Computed values

1. GaAl₃N₂P₂ (No. 6): DFT (LDA) ΔEf -0.85 eV/atom
2. Tl₂NpBr₂Cl₄ (No. 12): r²SCAN+rVV10 ΔEf -1.66 eV/atom
3. MnIn₂PuO₈ (No. 65): DFT (r2SCAN) ΔEf -2.08 eV/atom
4. Hf₃Ni₄As₄ (No. 71): DFT (r2SCAN) ΔEf -0.72 eV/atom
5. WNi2 (P6/mmm): DFT (r2SCAN) ΔEf 0.01 eV/atom
6. Rh₂TaGe (No. 63): DFT (r2SCAN) ΔEf -0.55 eV/atom
7. WSeS (No. 164): r²SCAN+rVV10 ΔEf -0.75 eV/atom
8. TmAgS2 (I41md): DFT (r2SCAN) ΔEf -1.55 eV/atom
9. Ag3Al4 (R-3m): DFT (r2SCAN) ΔEf -0.02 eV/atom
10. RuO₂ (No. 136): revPBE+D3 ΔEf -0.89 eV/atom [measured: formation enthalpy = -72.8 kcal/mol (298 K)]
11. CeBrCl₃ (No. 12): r²SCAN+rVV10 ΔEf -2.16 eV/atom
12. HfTi₂Ni₄Sb₄ (No. 121): DFT (r2SCAN) ΔEf -0.64 eV/atom